At the PBEsol level, strontium peroxide (No. 15) (2.5 GPa) shows a longest center-to-vertex distance in the O coordination polyhedron of 1.487 Å and a dilatation ΔV/V of -3.444 %.
At the r2SCAN level, ZrGeO4 (Cmmm) (-0.75% biaxial strain in the (010) plane) shows a longest center-to-vertex distance in the O coordination polyhedron of 2.121 Å and a lattice strain Δd/d0 of the (010) planes of 0.156 %.
According to HSE06, La2AgAuO4 (No. 2) (+1% uniaxial strain parallel to [010]) has a longest center-to-vertex distance in the O coordination polyhedron of 2.436 Å and a mean lateral strain ε_lat of -0.304 %.